[r2SCAN] trigonal Yb₃P₆O₆N₈ (space group P3̄, trigonal), for T = 600 K: frequency ω at which the normalized cumulative κL of 100 nm grains reaches 50% = 387 cm-1, frequency ω at which the normalized cumulative κL of 100 nm grains reaches 90% = 737 cm-1
[r2SCAN] orthorhombic IrNi₃Y₄ (space group Pmm2, orthorhombic): volume = 20.5 Å3/atom
[r2SCAN] (110)-oriented tetragonal ULi₄O₅ surface (space group I4/m, tetragonal), terminated by Li over O: surface formation energy = 0.59 J m-2
[r2SCAN] monoclinic Mn₈Nb₃Sc (space group Cm, monoclinic): Sc-3d N(EF) per eV per Sc atom = 0.47, Nb-4d N(EF) per eV per Nb atom = 0.87, Mn-3d N(EF) per eV per Mn atom = 0.47
[r2SCAN+rVV10] triclinic C₂₆H₂₂N₆ (space group P1̄, triclinic): first-order pressure coefficient of the electronic gap = -70.8 meV/GPa, calculated hydrostatic deformation potential of the gap (dE_g/dlnV) = 0.94 eV, calculated volume deformation potential of the minimum direct band gap = 0.60 eV, bulk modulus of elasticity = 13.3 GPa
[r2SCAN] orthorhombic Y₃GeC (space group Pnma, orthorhombic): magnetic moment = 0.19 μB per atom
[r2SCAN] orthorhombic Al₂Zn₃Ag (space group Pmc2₁, orthorhombic): mean Bader charge on silver atoms = -0.57 e, mean Bader charge on zinc atoms = -0.22 e, mean Bader charge on aluminum atoms = 0.61 e
[HSE06] IrCoCuAl (space group F-43m): calculated VBM–CBM gap = 0.00 eV